Simulation summary

We ran r²SCAN on Pt3In (P63/mmc) and found that its density of states at the Fermi level with spin-orbit coupling is 0.71 per eV per atom.

When YAu4GaAl2 (R-3m) is calculated with r²SCAN, the color coordinate L* is 83, the redness (a*) is 0.00, the CIELAB b* is 0.00 and the CIE 1976 a,b chroma is 1.

When YAuZnGa₂ (I4̄m2, No. 119) is calculated with r²SCAN, the λ_dip (reflectance) is 530 nm and the reflectance at the dip is 45 %.

We ran r2SCAN+U shifted to the HSE06 gap on Na4AlCr3O8 (R-3m) and found that its ordinary refractive index at 589 nm is 1.94 and its index of refraction for c-polarized light (589 nm) is 1.81.

We ran phonons alone in r2SCAN, at 300 K on Sc4ZnAl3 (R-3m) and found that its electron λ_mfp (300 K, r2SCAN, any SOC correction applied) is 11.1 nm and its ρph(300 K) is 17.86 μΩ-cm.

We ran r²SCAN on pentacopper silicide (Cu₅Si) (Amm2, No. 38) and found that its elastic stiffness constant C44 is 56.9 GPa, its elastic stiffness constant C55 is 27.6 GPa and its elastic stiffness constant C66 is 61.2 GPa.

We ran r²SCAN on KAlB₁₄ (Imma, No. 74) and found that its effective hole mass parallel to b is 0.75 m_0, its hole mass along the a-axis is 1.1 m_0 and its mh* (∥ c) is 1.4 m_0.

We ran r2SCAN+rVV10 on CsPuSnSe₃ (P2₁/m, No. 11) and found that its centroid of the occupied Sn 5s PDOS (E_VBM = 0) is -6.62 eV, its Sn 5p orbital occupancy per atom is 2.0, its Se 4p orbital occupancy per atom is 4.6 and its centroid of the occupied Se 4p PDOS (E_VBM = 0) is -2.73 eV.